When monoclinic Na4SiCN4 in C2/m, #12 is calculated with r²SCAN, the crystal density is 2.185 g/cc, the average nearest-neighbour interatomic distance is 1.804 Å, the lattice parameter along the a axis is 11.41 Å, the lattice constant b is 5.028 Å, the c-axis lattice parameter is 5.002 Å and the lattice parameter β (conventional cell) is 95.11 deg.

When monoclinic Zn3AlSb3 in C2/c, #15 is calculated with r²SCAN+rVV10, the crystal density is 5.49 g/cc, the decomposition energy ΔEd (compound minus competing phases) is 37 meV/atom, the cohesive energy is 2.52 eV per atom and the electronic DOS g(EF) is 0.00 per eV per atom.

When amorphous Si30Ge19S37Te14 is calculated with r²SCAN+rVV10 (remark: a learned potential made the glass), the mass per unit volume is 3.200 g/cc, the Young's modulus (Y) is 27.283 GPa, the mean coordination number is 2.970, the avg. bond length is 2.342 Å and the per-atom formation energy is -0.257 eV per atom.

When a-Hf0.69Sc0.16Ti0.15O1.92 is calculated with r²SCAN+rVV10 (remark: a learned potential made the glass), the volumetric mass density is 7.83 g/cc.

When a-O0.6Bi0.4 is calculated with r²SCAN+rVV10 (remark: a learned potential made the glass), the volumetric mass density is 8.29 g/cc.

We ran r²SCAN+rVV10 on a-In0.38Hf0.29Zn0.23Sn0.1O1.58 (remark: a learned potential made the glass) and found that its mass per unit volume is 7.396 g/cc, its Young's modulus (Y) is 109.257 GPa, its mean cationic coordination number ⟨CN⟩ is 5.498, its avg. bond length is 2.097 Å and its per-atom formation energy is -2.364 eV per atom.

We ran r²SCAN on orthorhombic EuAu4Si2 in Cmmm, #65 and found that its crystal density is 12.53 g/cc, its decomposition energy ΔEd (compound minus competing phases) is -17 meV/atom, its cohesive energy is 4.06 eV per atom and its electronic DOS g(EF) is 0.46 per eV per atom.

We ran HSE06+D3 on C8H9FN2O3 in P-1 and found that its crystal density is 1.612 g/cc, its average nearest-neighbour interatomic distance is 1.128 Å, its lattice parameter along the a axis is 7.310 Å, its lattice constant b is 7.829 Å, its c-axis lattice parameter is 8.177 Å and its first-shell ⟨d⟩ at the F site is 1.342 Å.

When tetragonal Mn8AlSi7N16 in I-4, #82 is calculated with r²SCAN, the crystal density is 4.35 g/cc, the decomposition energy ΔEd (compound minus competing phases) is 28 meV/atom, the cohesive energy is 5.36 eV per atom and the electronic DOS g(EF) is 0.26 per eV per atom.

When PbBi2O4 in C2/m is calculated with HSE06, the crystal density is 8.610 g/cc, the average nearest-neighbour interatomic distance is 2.251 Å, the lattice parameter along the a axis is 13.07 Å, the lattice constant b is 3.435 Å, the c-axis lattice parameter is 6.772 Å and the lattice parameter β (conventional cell) is 119.1 deg.

We ran r²SCAN+U on FeF3 in C2 and found that its crystal density is 3.51 g/cc. Measurements on FeF3 (hexagonal) find a density of 3.52 g/cm³.

We ran r²SCAN+rVV10 on a-Al0.51Si0.27Hf0.11Ta0.11O1.8 (remark: a learned potential made the glass) and found that its mass per unit volume is 4.302 g/cc, its Young's modulus (Y) is 109.681 GPa, its mean cationic coordination number ⟨CN⟩ is 4.632, its avg. bond length is 1.822 Å and its per-atom formation energy is -3.146 eV per atom.

We ran HSE06 on monoclinic Ga2In2P3As in Cc, #9 and found that its crystal density is 4.743 g/cc, its average nearest-neighbour interatomic distance is 2.431 Å, its lattice parameter along the a axis is 14.00 Å, its lattice constant b is 8.113 Å, its c-axis lattice parameter is 8.103 Å and its lattice parameter β (conventional cell) is 125.2 deg.

When MgZn2In3Al4SnSbN12 in P1 is calculated with r²SCAN, the crystal density is 5.52 g/cc, the decomposition energy ΔEd (compound minus competing phases) is 49 meV/atom and the cohesive energy is 4.35 eV per atom.

When orthorhombic Ti4C in Cmmm, #65 is calculated with r²SCAN, the crystal density is 4.47 g/cc, the cohesive energy is 5.63 eV per atom and the electronic DOS g(EF) is 0.919 per eV per atom.

When tetragonal CrPt5P in P4/mmm, #123 is calculated with r²SCAN, the crystal density is 16.7 g/cc.